At the r2SCAN level, Ti4SnP2S (P-6m2) shows a Fermi-level DOS including spin-orbit effects of 0.65 per eV per atom.
At the PBEsol level, Ni5Co4Fe3 (Pmm2, No. 25) ((001)-plane biaxial strain: +1.5%) shows a mean atomic volume of 11 Å^3/atom.
At the PBEsol level, BiYNa2Te4 (P2/m, No. 10) ((100)-plane biaxial strain: -1%) shows a minimum optical phonon frequency ω_min at the Γ point (imaginary modes negative) of 34.23 cm-1, an average ε∞ of 10.19 and a directionally averaged long-wavelength refractive index of 3.193.
According to r2SCAN, AuBe5-type Ni5Zr(110) surface (F-43m, No. 216) has a γ_surf of 2.4 J/m^2.
At the PBE0 level, the Li-N pair (LiGa–NO) in β-gallia (remark: Li_Ga–N_O(+5) has rearranged away from the named sites; the host may rearrange around Li_Ga–N_O(+5); Li_Ga–N_O(+5) may not be converged) shows a (5+/3+) level relative to the valence band maximum of 1.16 eV.
According to r2SCAN, Pd4Eu3P4 (Pmmm, No. 47) has a magnetization M of 1.9 μB/atom.
According to r2SCAN, Sn5Ga2Ca4 (P2/m, No. 10) has an intensity reflection coefficient at 450 nm of 51 %, an intensity reflection coefficient at 550 nm of 54 %, an intensity reflection coefficient at 633 nm of 52 % and an intensity reflection coefficient at 650 nm of 51 %.
According to r2SCAN, Ga8Ag3Ca3 (Immm, No. 71) has a Ca-3d N(EF) per eV per Ca atom of 0.27, an Ag-4d N(EF) per eV per Ag atom of 0.047, a Ga-4s N(EF) per eV per Ga atom of 0.039 and a Ga-4p N(EF) per eV per Ga atom of 0.24.
At the HSE06 level, ordered Sc2MnFeSi1.5Ge0.5 (Pm, No. 6) (SL with (m, n) = (2, 2)) shows a theoretical E_gap of 0.0 eV.
At the r2SCAN level, Al13V (C2/m, No. 12) shows an intensity reflection coefficient at 450 nm of 76 %, an intensity reflection coefficient at 550 nm of 77 %, an intensity reflection coefficient at 633 nm of 77 % and an intensity reflection coefficient at 650 nm of 76 %.
According to r2SCAN, LiTlUS3 (Cmcm) has an average Bader charge of Li of 0.87 e, an average Bader charge of Tl of 0.66 e, an average Bader charge of U of 2.11 e and an average Bader charge of S of -1.22 e.
According to r2SCAN, HfTaCAs (P-3m1) has a ρλ along the worst axis of 35.4 ×10⁻¹⁶ Ω m².
At the r2SCAN level, Ba2GdB2O6Cl(100) surface (P2_1/m, No. 11) (O termination above Ba) shows a vertical relaxation of surface oxygen (negative towards the centre of the slab) of -0.13 Å.
According to r2SCAN, FeCe2BaS5 (I4/mcm, No. 140) has an electron density-of-states effective mass of 5.8 m₀, a CB effective density of states at room temperature of 3.5e+20 per cm³, a separation between the lowest conduction band and the next one of the same spin of 0.02 eV, an energy offset to the CBM of the other spin channel of 0.19 eV, a mdh* of 16 m₀ and an effective density of states for holes at room temperature of 1.7e+21 per cm³.
At the HSE06 level, high-pressure cubic palladium difluoride(110) surface (a half layer of Pd2F2 termination above F, from the bulk band edges) shows an E_vac − E_VBM of 8.6 eV.
At the r2SCAN level, Co2MgSi (P4/mmm, No. 123) shows a main component Vzz of the EFG tensor at Mg of 0.48 ×10²¹ V/m², a η of the EFG at Mg of 0.00, an abs(CQ) for Mg of 2.32 MHz, a highest pure quadrupole resonance frequency of magnesium of 0.695 MHz, a main component Vzz of the EFG tensor at Co of 0.90 ×10²¹ V/m² and a η of the EFG at Co of 0.00.
According to r2SCAN+rVV10, WTaTeSe3 (Pm, No. 6) has a theoretical E_gap of 0.2 eV.
According to r2SCAN, Fe4HfSb (F-43m, No. 216) has a main component Vzz of the EFG tensor at Hf of 0.00 ×10²¹ V/m², a main component Vzz of the EFG tensor at Fe of -9.85 ×10²¹ V/m², a η of the EFG at Fe of 0.00 and a main component Vzz of the EFG tensor at Sb of 0.00 ×10²¹ V/m².
At the HSE06 level, Ta3RhIn2O6F12 (P-3, No. 147) shows a theoretical E_gap of 4.3 eV.
At the r2SCAN level, Zn3Ca4F14 (P-62m, No. 189) (remark: has imaginary modes) shows an εs of 14.
At the r2SCAN with HSE06 band edges level, a Si-on-Cu antisite defect (SiCu) in CuTb3SiSe7 (P6_3, No. 173) (growth conditions most conducive to defect formation) (remark: further charges may be stable) shows a defect formation enthalpy with the Fermi energy at midgap of 1.47 eV.
At the HSE06 level, Pd3YBa4O12 (R-3m, No. 166) shows a theoretical energy gap for one spin direction of 3.67 eV.
According to r2SCAN, Al2Pd8Mg (Immm, No. 71) has an E_f of -0.6 eV/atom.
According to r2SCAN, Ga5Cu2La5 (C2/m, No. 12) has a Bader volume averaged over La sites of 24.9 Å³, a Bader volume averaged over Cu sites of 19.3 Å³ and a Bader volume averaged over Ga sites of 27.5 Å³.
According to r2SCAN+rVV10 shifted to the HSE06 gap, C19H16N2O2S (P-1) has a static index of refraction (electronic only) of 1.89, an electronic dielectric constant of 3.59, a refractive index at a wavelength of 589 nm of 2.00, a birefringence Δn at long wavelengths of 0.560, a birefringence at a wavelength of 589 nm of 0.705 and an Abbe no. of 8.2.
At the r2SCAN+rVV10 level, Ta2NiS6 (P-31m) shows a barrier height for layer gliding of 2.92 meV/Å^2 and an interlayer sliding barrier (at the harder gap if there are two) of 2.92 meV/Å^2.
According to r2SCAN+rVV10, SrCeAsP (R3m) has a Bader volume averaged over Sr sites of 19.7 Å³, a Bader volume averaged over Ce sites of 20.4 Å³, a Bader volume averaged over As sites of 35.7 Å³ and a Bader volume averaged over P sites of 33.8 Å³.
According to r2SCAN+rVV10, TiNiSb (F-43m) has an E_f of -0.6 eV/atom.
At the r2SCAN level, lead zirconium oxide (PbZrO3) (Pnma, No. 62) shows a hole mass along the b-axis of 0.80 m₀, a hole effective mass along the c axis of 1.1 m₀ and an effective mass of holes in the a direction of 1.1 m₀.
According to PET-OMat-S (machine-learned potential), Sr2Mg2SeS3 (Pmm2) has an E_f of -1.7 eV/atom.
At the r2SCAN level, Zn2Ta (P6_3/mmc, No. 194) shows an average linear thermal expansion coefficient at room temperature of 10.3 ppm/K, an average linear thermal expansion coefficient between 300 and 1000 K of 10.8 ppm/K, a mean linear CTE at room temperature (full QHA) of 10.8 ppm/K, a thermal expansivity due to electrons of 0.1 ppm/K, a mean Gruneisen coefficient γ(300 K) of 1.87 and a (∂P/∂T)_V at room temperature of 5.1 MPa/K.
At the r2SCAN level, the (102) surface of Ti2NbZn (P4/mmm) shows a γ_surf of 1.9 J/m^2.